Calculated properties

Q: What does r²SCAN with HSE06 band edges give for copper on the mercury site in stannite HgCu<sub>2</sub>GeS<sub>4</sub> in I-42m (defect formation energy minimized over growth conditions)?
A: The formation energy with Fermi level at valence band top (charge 0) is 0.78 eV and the formation energy with Fermi level at valence band top (charge -1) is 0.85 eV.